DFT results

| Compound | Symmetry | Method | Result |
|---|---|---|---|
| AlSiCN | P3m1 | r2SCAN+rVV10 | unit cell volume 42.40 Å³; number of formula units Z 1; volume per atom 10.60 Å³ |
| WP4O12 | C2/c, monoclinic | r2SCAN+U | unit cell volume 876.5 Å³; number of atoms in the cell 68 |
| Ga3AlN4 | Cm | GGA-PBE | unit cell volume 183.8 Å³; number of formula units Z 2 |
| SiC | Amm2, orthorhombic | GGA-PBE | unit cell volume 177.1 Å³; number of atoms in the cell 16 |
| Ti12Al6CN5 | P-31m, trigonal | PET-OMat-S (machine-learned potential) | unit cell volume (24 atoms) 321.3 Å³ |
| Mg2Cd2HgSe5 | Imm2 | GGA-PBEsol | unit cell volume 548.7 Å³; number of formula units Z 2 |
| TaVSi | P-62m | r²SCAN | unit cell volume 132.0 Å³; number of formula units Z 3 |
| Mn2ZrPbO6 | R3, rhombohedral | GGA-PBEsol | unit cell volume (hexagonal axes) 351.8 Å³; number of formula units Z 3 |
| Sr2Ca | R-3m | HISS | unit cell volume (hexagonal axes, Z = 3) 485.7 Å³ |
| CsPbBr2I | P4/mmm, tetragonal | PET-OMat-S (machine-learned potential) | unit cell volume (Z = 1) 231.6 Å³ |
| Ba2NiCoN2 | Pmmm | r²SCAN | unit cell volume (Z = 1) 112.4 Å³ |
| KNiIn4 | Cmcm, orthorhombic | r²SCAN | unit cell volume (24 atoms) 577.9 Å³ |
| TiTcNiAl | F-43m, cubic | PET-OMat-S (machine-learned potential) | unit cell volume (Z = 4) 218.1 Å³ |
| Ba4Pd3Cu | Pmm2 | r²SCAN | unit cell volume (8 atoms) 249.0 Å³ |
| SnSiO4 | I-4, tetragonal | SevenNet-l3i5 (machine-learned potential) | unit cell volume 226.3 Å³; number of formula units Z 2 |
| BeIn2SiN4 | I-42m, tetragonal | GGA-PBEsol | unit cell volume 185.7 Å³; number of formula units Z 2 |
| In2TeS | R-3m, rhombohedral | PET-OMAD-S (machine-learned potential) | unit cell volume (hexagonal axes) 304.7 Å³; number of formula units Z 3; volume per atom 25.39 Å³ |
| Zr2Ti2Ru | R-3m, rhombohedral | GGA-PBEsol | unit cell volume (hexagonal axes, Z = 3) 267.8 Å³ |
| Nb3Ru4In | R-3m | vdW-DF3-opt2 | unit cell volume (hexagonal axes, 24 atoms) 380.9 Å³; volume per atom 15.87 Å³ |
| Cs3MoCl6 | P-31c, trigonal | r2SCAN+U+rVV10 | unit cell volume 790.2 Å³; number of formula units Z 2 |
| Li3Cu2Zn3 | P4mm, tetragonal | GGA-PBE | unit cell volume (8 atoms) 110.8 Å³; volume per atom 13.85 Å³ |
| alpha-AlF3 | R-3c | optB88-vdW | unit cell volume (hexagonal axes, 24 atoms) 257.0 Å³ |
| MoPdTe4 | P21/c, monoclinic | SevenNet-0 (machine-learned potential) | unit cell volume 298.6 Å³; number of formula units Z 2; volume per atom 24.89 Å³ |
| CdZnSi2As4 | I-4, tetragonal | r2SCAN+rVV10 | unit cell volume (16 atoms) 359.2 Å³; volume per atom 22.45 Å³ |
| Cs2AcLaSeS3 | Pm, monoclinic | BLYP | unit cell volume 298.1 Å³; number of formula units Z 1 |
| CuAuAg7 | P312, trigonal | MS-B86bl | unit cell volume (Z = 1) 149.0 Å³; volume per atom 16.55 Å³ |
| CaMgLa2 | Pmm2, orthorhombic | r²SCAN | unit cell volume 137.2 Å³; number of atoms in the cell 4; volume per atom 34.29 Å³ |
| Rb2Cd2OSe2 | C2/m, monoclinic | HSE | unit cell volume (14 atoms) 387.4 Å³ |
| WGe2 | I4/mmm, tetragonal | GGA-PBE | unit cell volume 92.56 Å³; number of atoms in the cell 6 |
| Be4In5Al3S16 | P-1, triclinic | r2SCANh | unit cell volume 530.3 Å³; number of formula units Z 1 |
| Mn2FeTaO6 | R3, rhombohedral | HSE | unit cell volume (hexagonal axes) 338.4 Å³; number of atoms in the cell 30 |
| SnSi7 | P-43m, cubic | LDA | unit cell volume 169.6 Å³; number of formula units Z 1; volume per atom 21.20 Å³ |